DFT results

r2SCAN gives CrSr₃N₃ [P6₃/m, no. 176] an average phonon frequency of 288 cm⁻¹, a Debye temperature from the mean phonon frequency of 553 K, a widest phononic band gap of 399 cm⁻¹, a zero-point energy (ZPE) of 53.6 meV per atom and a constant-volume specific heat (Cv, 298 K) of 0.404 J/(g K).

r2SCAN+rVV10 predicts that GaInMgSe₄ [I-4, no. 82] has a mean vibrational wavenumber of the Mg sublattice of 246 cm⁻¹, a mean vibrational wavenumber of the In sublattice of 126 cm⁻¹, a mean vibrational wavenumber of the Ga sublattice of 177 cm⁻¹ and a mean vibrational wavenumber of the Se sublattice of 145 cm⁻¹.

r2SCAN predicts that VCuAgO₄ [I-4, no. 82] has a mean vibrational wavenumber of the Ag sublattice of 82 cm⁻¹, a mean vibrational wavenumber of the Cu sublattice of 183 cm⁻¹, a mean vibrational wavenumber of the V sublattice of 385 cm⁻¹ and a mean vibrational wavenumber of the O sublattice of 415 cm⁻¹.

r2SCAN+U predicts that Ba₂CoO₆H₆ [P2₁/c, no. 14] has a mean vibrational wavenumber of the Ba sublattice of 98 cm⁻¹, a mean vibrational wavenumber of the Co sublattice of 188 cm⁻¹, a mean vibrational wavenumber of the O sublattice of 332 cm⁻¹ and a mean vibrational wavenumber of the H sublattice of 1638 cm⁻¹.

r2SCAN gives ZnSnGe2O6 [C2/c] a mean vibrational wavenumber of the Zn sublattice of 178 cm⁻¹, a mean vibrational wavenumber of the Sn sublattice of 128 cm⁻¹, a mean vibrational wavenumber of the Ge sublattice of 298 cm⁻¹ and a mean vibrational wavenumber of the O sublattice of 443 cm⁻¹.

r2SCAN predicts that K2SrZn2O4 [C2/m] has a mean vibrational wavenumber of the K sublattice of 130 cm⁻¹, a mean vibrational wavenumber of the Sr sublattice of 152 cm⁻¹, a mean vibrational wavenumber of the Zn sublattice of 173 cm⁻¹ and a mean vibrational wavenumber of the O sublattice of 354 cm⁻¹.

r2SCAN predicts that IrSrTeO₆ [P312, no. 149] has a mean vibrational wavenumber of the Sr sublattice of 128 cm⁻¹, a mean vibrational wavenumber of the Ir sublattice of 194 cm⁻¹, a mean vibrational wavenumber of the Te sublattice of 243 cm⁻¹ and a mean vibrational wavenumber of the O sublattice of 455 cm⁻¹.

r2SCAN gives Li₂GeF₆ [P321, no. 150] a mean vibrational wavenumber of the Li sublattice of 329 cm⁻¹, a mean vibrational wavenumber of the Ge sublattice of 312 cm⁻¹ and a mean vibrational wavenumber of the F sublattice of 336 cm⁻¹.

r2SCAN gives LiHoS2 [R-3m] a mean vibrational wavenumber of the Li sublattice of 194 cm⁻¹, a mean vibrational wavenumber of the Ho sublattice of 109 cm⁻¹ and a mean vibrational wavenumber of the S sublattice of 231 cm⁻¹.

r2SCAN gives Pd₂Co [Immm, no. 71] a mean vibrational wavenumber of the Co sublattice of 165 cm⁻¹ and a mean vibrational wavenumber of the Pd sublattice of 151 cm⁻¹.

r2SCAN predicts that Al₂Ga₂La [I4/mmm, no. 139] has a mean vibrational wavenumber of the La sublattice of 97 cm⁻¹, a mean vibrational wavenumber of the Ga sublattice of 148 cm⁻¹ and a mean vibrational wavenumber of the Al sublattice of 226 cm⁻¹.

r2SCAN predicts that Ba2Zn2AsPO [Cm] has a mean vibrational wavenumber of the Ba sublattice of 87 cm⁻¹, a mean vibrational wavenumber of the Zn sublattice of 145 cm⁻¹, a mean vibrational wavenumber of the As sublattice of 148 cm⁻¹, a mean vibrational wavenumber of the P sublattice of 233 cm⁻¹ and a mean vibrational wavenumber of the O sublattice of 279 cm⁻¹.

r2SCAN gives CdCu₂SiTe₂S₂ [C2, no. 5] a mean vibrational wavenumber of the Cu sublattice of 112 cm⁻¹, a mean vibrational wavenumber of the Cd sublattice of 94 cm⁻¹, a mean vibrational wavenumber of the Si sublattice of 340 cm⁻¹, a mean vibrational wavenumber of the Te sublattice of 118 cm⁻¹ and a mean vibrational wavenumber of the S sublattice of 261 cm⁻¹.

r2SCAN gives yavapaiite-type BaGeP₂O₈ [C2/m, no. 12] a mean vibrational wavenumber of the Ba sublattice of 93 cm⁻¹, a mean vibrational wavenumber of the Ge sublattice of 288 cm⁻¹, a mean vibrational wavenumber of the P sublattice of 655 cm⁻¹ and a mean vibrational wavenumber of the O sublattice of 529 cm⁻¹.

r2SCAN predicts that 2H-AuAlO2 [P63/mmc] has a mean vibrational wavenumber of the Au sublattice of 115 cm⁻¹, a mean vibrational wavenumber of the Al sublattice of 410 cm⁻¹ and a mean vibrational wavenumber of the O sublattice of 501 cm⁻¹.

r2SCAN+U gives IrCoBiO₆ [P4₂nm, no. 102] a mean vibrational wavenumber of the Bi sublattice of 138 cm⁻¹, a mean vibrational wavenumber of the Co sublattice of 217 cm⁻¹, a mean vibrational wavenumber of the Ir sublattice of 202 cm⁻¹ and a mean vibrational wavenumber of the O sublattice of 433 cm⁻¹.

r2SCAN gives Cu₂Pr₂O₅ [Pbam, no. 55] a mean vibrational wavenumber of the Pr sublattice of 131 cm⁻¹, a mean vibrational wavenumber of the Cu sublattice of 229 cm⁻¹ and a mean vibrational wavenumber of the O sublattice of 373 cm⁻¹.

r2SCAN gives IrGaYO₆ [P-31c, no. 163] a mean vibrational wavenumber of the Y sublattice of 159 cm⁻¹, a mean vibrational wavenumber of the Ga sublattice of 222 cm⁻¹, a mean vibrational wavenumber of the Ir sublattice of 204 cm⁻¹ and a mean vibrational wavenumber of the O sublattice of 452 cm⁻¹.

r2SCAN gives RuAlSrO₆ [P312, no. 149] a mean vibrational wavenumber of the Sr sublattice of 113 cm⁻¹, a mean vibrational wavenumber of the Al sublattice of 392 cm⁻¹, a mean vibrational wavenumber of the Ru sublattice of 265 cm⁻¹ and a mean vibrational wavenumber of the O sublattice of 440 cm⁻¹.

r2SCAN gives thoreaulite (Ta₂SnO₆) a mean vibrational wavenumber of the Sn sublattice of 120 cm⁻¹, a mean vibrational wavenumber of the Ta sublattice of 180 cm⁻¹ and a mean vibrational wavenumber of the O sublattice of 440 cm⁻¹.

r2SCAN gives Heusler SnPd₂Sc a mean vibrational wavenumber of the Sc sublattice of 199 cm⁻¹, a mean vibrational wavenumber of the Pd sublattice of 84 cm⁻¹ and a mean vibrational wavenumber of the Sn sublattice of 125 cm⁻¹.

r2SCAN predicts that Sb3O4Cl [P2/c] has a mean vibrational wavenumber of the Sb sublattice of 152 cm⁻¹, a mean vibrational wavenumber of the O sublattice of 397 cm⁻¹ and a mean vibrational wavenumber of the Cl sublattice of 122 cm⁻¹.

r2SCAN gives CaCu2F9 [P321] an average phonon frequency of 275 cm⁻¹, a Debye temperature from the mean phonon frequency of 527 K, a widest phononic band gap of 73 cm⁻¹, a zero-point energy (ZPE) of 51.1 meV per atom and a constant-volume specific heat (Cv, 298 K) of 0.747 J/(g K).

r2SCAN+U predicts that VTa₂Ba₃O₉ [P-3m1, no. 164] has a mean vibrational wavenumber of the Ba sublattice of 110 cm⁻¹, a mean vibrational wavenumber of the Ta sublattice of 184 cm⁻¹, a mean vibrational wavenumber of the V sublattice of 266 cm⁻¹ and a mean vibrational wavenumber of the O sublattice of 410 cm⁻¹.